Computed values

At the MACE-MPA-0 (machine-learned potential) level, Nb$_3$WSi$_8$ (Immm, No. 71) shows a cell volume of 343.0 Å³, a number of formula units Z of 2 and a volume per atom of 14.29 Å³.
According to HISS, TiVRhPt (Pmmm) has a unit-cell volume (Z = 1) of 56.74 Å³ and a volume per atom of 14.18 Å³.
According to r2SCAN meta-GGA, Ni$_3$Ga$_2$Ge (P$\bar{6}$2m, No. 189) has a volume of the unit cell of 84.54 Å³, a number of formula units Z of 1 and a volume per atom of 14.09 Å³.
At the r2SCAN meta-GGA level, Ni$_2$GeSe$_3$ (Imm2, No. 44) shows a unit cell volume of 244.6 Å³ and a number of atoms in the cell of 12.
At the r2SCAN meta-GGA level, Ni$_4$SiGe$_3$ (Pmn2$_1$, No. 31) shows a cell volume (16 atoms) of 207.0 Å³ and a volume per atom of 12.94 Å³.
According to DFT (PBE), CsRbHfCl6 (F-43m) has a unit cell volume of 1184 Å³ and a number of atoms in the cell of 36.
According to r²SCAN+rVV10, CaMnBi$_2$ (P4/nmm, No. 129) has a unit cell volume of 221.0 Å³ and a number of atoms in the cell of 8.
At the r²SCANh level, Be$_8$Cd$_7$PbGe$_{16}$P$_{32}$ (I$\bar{4}$, No. 82) shows a volume of the conventional unit cell of 2556 Å³ and a number of atoms in the cell of 128.
According to r²SCAN+rVV10, Ca$_5$CAs$_2$ (P2$_1$/c, No. 14) has a volume of the unit cell (32 atoms) of 793.0 Å³.
At the r2SCAN meta-GGA level, La3Pd4Cu4 (Immm) shows a volume of the unit cell of 428.7 Å³, a number of formula units Z of 2 and a volume per atom of 19.49 Å³.
At the EAM (force field) level, L12 Pt$_3$Ag (Pm$\bar{3}$m, No. 221) shows a cell volume of 60.25 Å³ and a number of atoms in the cell of 4.
At the r2SCAN meta-GGA level, ScPd8Sb2 (Immm) shows a volume of the conventional unit cell (Z = 2) of 370.3 Å³ and a volume per atom of 16.83 Å³.
According to r2SCAN meta-GGA, LaGaHf$_2$O$_6$ (Pmc2$_1$, No. 26) has a unit cell volume (Z = 2) of 272.8 Å³.
At the DFT (PBEsol) level, NaAg2AlF6 (Fm-3m) shows a volume of the unit cell (40 atoms) of 499.1 Å³.
At the PET-OMAD-S (machine-learned potential) level, Ge$_8$SSe$_6$Te (Cmmm, No. 65) shows a cell volume (32 atoms) of 694.2 Å³ and a volume per atom of 21.69 Å³.
At the LAK level, YCoFeSi2 (I-4m2) shows a unit cell volume of 148.9 Å³ and a number of atoms in the cell of 10.
According to r2SCAN meta-GGA, Zr$_{15}$TcO$_{32}$ (P1, No. 1) has a volume of the unit cell (48 atoms) of 565.0 Å³ and a volume per atom of 11.77 Å³.
At the r2SCAN meta-GGA level, FeB-type TiSi (Pnma, No. 62) shows a unit-cell volume (Z = 4) of 118.1 Å³.
At the TM level, CsKCuBrCl$_6$ (I$\bar{4}$m2, No. 119) shows a unit cell volume of 567.5 Å³ and a number of atoms in the cell of 20.
According to vdW-DF-cx, CaH$_4$O$_2$Br$_2$ (C2/m, No. 12) has a unit cell volume (Z = 2) of 331.5 Å³ and a volume per atom of 18.42 Å³.
According to r²SCAN+rVV10, LiBiSiS$_4$ (P4/nbm, No. 125) has a cell volume of 310.8 Å³, a number of formula units Z of 2 and a volume per atom of 22.20 Å³.
At the MACE-MPA-0 (machine-learned potential) level, Bi$_2$MoO$_6$ (Cmce, No. 64) shows a unit cell volume of 507.9 Å³, a number of formula units Z of 4 and a volume per atom of 14.11 Å³.
According to r²SCAN+rVV10, AgTeS (P2$_1$3, No. 198) has a cell volume V of 283.6 Å³, a number of atoms in the cell of 12 and a volume per atom of 23.63 Å³.
At the PET-MAD-S 1.6 (machine-learned potential) level, Y$_2$AuZn (Fm$\bar{3}$m, No. 225) shows a conventional cell volume (Z = 4) of 365.0 Å³ and a volume per atom of 22.81 Å³.
According to r2SCAN meta-GGA, TiWBi (P4/nmm, No. 129) has a unit cell volume of 127.2 Å³ and a number of formula units Z of 2.
According to optB88-vdW, NaH (P6$_3$/mmc, No. 194) has a volume of the unit cell (Z = 2) of 54.02 Å³.
According to r2SCAN meta-GGA, Zr3AgZn2 (P4/mmm) has a unit cell volume (6 atoms) of 113.5 Å³ and a volume per atom of 18.92 Å³.
According to r2SCAN meta-GGA, YPt5Sb (R-3) has a conventional cell volume (hexagonal axes) of 766.5 Å³, a number of formula units Z of 6 and a volume per atom of 18.25 Å³.
At the optB86b-vdW level, Rb4Br (P-3m1) shows a unit cell volume (Z = 1) of 336.7 Å³.
According to DFT-LDA, ZnTl2SnSb4 (I-42m) has a cell volume (Z = 2) of 525.0 Å³ and a volume per atom of 32.81 Å³.
At the r2SCAN meta-GGA level, Mg4IrAgSn2 (P-6m2) shows a unit cell volume of 161.2 Å³ and a number of atoms in the cell of 8.
At the r2SCAN meta-GGA level, Co3Ge4 (C2/m) shows a unit cell volume of 196.6 Å³, a number of atoms in the cell of 14 and a volume per atom of 14.04 Å³.